Simulation summary

formula; symmetry; system; functional; result
cubic Al1 Pt1; Pm-3m, no. 221; at the lattice parameters of PtCu; BEEF-vdW; "near-Fermi-level density of states (DOS, window half-width ≈ 0.2 eV) 0.321 states/eV per atom; mean Fermi velocity ⟨v_F⟩ 10.40 10⁵ m/s"
rhombohedral Rh3 Te2; R32, no. 155; -; LDA; near-Fermi-level density of states (DOS, window half-width ≈ 0.2 eV) 0.687 states/eV per atom
trigonal ordered YAs0.5Sb0.5; P3m1, no. 156; under 6 GPa; PBEsol; near-Fermi-level density of states (DOS, window half-width ≈ 0.2 eV) 0.195 states/eV per atom
Heusler LiAg2In; -; -; AM05; "near-Fermi-level density of states (DOS, window half-width ≈ 0.2 eV) 0.272 states/eV per atom; mean Fermi velocity ⟨v_F⟩ 12.71 10⁵ m/s"